Computed values

- NaLiNbCl6 [P-31c]: r2SCAN+rVV10 hole effective mass in the ab plane 4.2 m₀, m$_{h}$* along c 5.5 m₀
- pyrophyllite dehydroxylate (Al$_{2}$Si$_{4}$O$_{11}$), (001) surface, terminated by 2 O, with O beneath, from the bulk band edges: HSE E$_{vac}$ − E$_{VBM}$ 8.1 eV
- Ca$_{2}$GaGeN [P2$_{1}$/m, no. 11]: r²SCAN magnitude of C$_{Q}$(Ge) 7.76 MHz, highest nuclear quadrupole resonance frequency of germanium 1.29 MHz, V$_{zz}$ at the N nucleus 2.10 ×10²¹ V/m², N quadrupolar asymmetry parameter η$_{Q}$ 0.85, magnitude of C$_{Q}$(N) 1.04 MHz, highest nuclear quadrupole resonance frequency of nitrogen 0.998 MHz
- CoNiAgSb$_{4}$ [C2/m, no. 12], (010) biaxial strain, ε = +0.5%: r²SCAN electronic density of states near the Fermi level (within about 0.4 eV) 0.515 states/eV per atom